{"formula": "strontium antimonide SrSb", "sg": "P-62m, no. 189", "xc": "HSE06", "computed least direct gap [eV]": 1.34}
{"formula": "AsTeSe2", "sg": "P1", "case": "(001) surface", "xc": "r²SCAN", "remark": "perhaps lowered by a distortion", "surface energy [J/m2]": 0.1}
{"formula": "intermetallic BaPd2Al5", "sg": "Immm, no. 71", "xc": "r²SCAN", "bulk modulus [GPa]": 73}
{"formula": "palladium monoselenide", "sg": "Fm-3m, no. 225", "xc": "vdW-DF3-opt2", "density of states within about 0.2 eV of the Fermi level [states/eV per atom]": 0.582, "mean Fermi velocity [10⁵ m/s]": 9.338}
{"formula": "rubidium magnesium scandium fluoride Rb2Mg3ScF12", "sg": "R-3m, no. 166", "xc": "r²SCAN", "plasma frequency [eV]": 0.67, "rms Fermi velocity [×10⁵ m/s]": 0.69, "resistivity times mean free path [×10⁻¹⁶ Ω m²]": 79.6, "lowest plasma frequency [eV]": 0.18, "highest plasma frequency [eV]": 0.81, "resistivity times mean free path along best axis [×10⁻¹⁶ Ω m²]": 54.8}
{"formula": "lithium molybdenum oxide Li4MoO5", "sg": "P-1, no. 2", "xc": "r²SCAN", "mean phonon frequency (Li) [cm-1]": 356, "mean phonon frequency (Mo) [cm-1]": 264, "mean phonon frequency (O) [cm-1]": 443}
{"formula": "silver palladium gallium oxide AgPdGaO4", "sg": "Imma, no. 74", "case": "(101) face, half a plane of Ga termination above Ag", "xc": "r²SCAN", "surface energy [J/m2]": 1.5}
{"formula": "TaNbCH", "sg": "P3m1, no. 156", "xc": "r²SCAN", "bulk modulus [GPa]": 236}
{"formula": "amorphous NbTiPbOx (Nb:Ti:Pb = 67:20:13)", "xc": "r²SCAN", "remark": "a learned potential made the glass", "static dielectric constant": 22.654}
{"formula": "GeIrO3", "sg": "P-1, no. 2", "xc": "r²SCAN", "volume [Å³/atom]": 10}
{"formula": "potassium strontium niobium selenide KSrNbSe4", "sg": "P2_1/m, no. 11", "xc": "r2SCAN+rVV10", "electron density of states mass [m_e]": 1.5, "effective density of conduction states at 300 K [per cm³]": 4.4e+19, "distance to the next conduction band [eV]": 0.29, "hole mass [m_e]": 1.0, "hole density of states mass [m_e]": 3.2, "effective density of valence states at 300 K [per cm³]": 1.4e+20}
{"formula": "sodium lithium rhodium hydride Na2LiRhH4", "sg": "I4/mmm, no. 139", "xc": "r²SCAN", "net moment [μB/atom]": 0.0}
{"formula": "ThFe2Al10", "sg": "Cmcm", "xc": "r²SCAN", "states at Fermi level with spin-orbit coupling [per eV per atom]": 0.21}
{"formula": "scandium chromium bromide ScCrBr6", "sg": "P-31c, no. 163", "xc": "r2SCAN+U+rVV10 shifted to the HSE06 gap", "refractive index at 589 nm (across c)": 2.21, "refractive index at 589 nm (along c)": 2.11}
{"formula": "Ra2CuHgO4", "sg": "P4/mmm", "xc": "r²SCAN", "remark": "One compound that might be among its lowest competing phases, Ra8Cu4Hg4O17 (structure by analogy, space group C2/m, with 33 atoms in its primitive cell), went uncalculated, so the energy above the hull may be too low", "energy above hull [meV/atom]": 0.0}
{"formula": "OsOF3", "sg": "Cmcm, no. 63", "case": "two-dimensional structure, 1 layer", "xc": "r2SCAN+D3(BJ)", "cleavage energy [J/m2]": 0.5}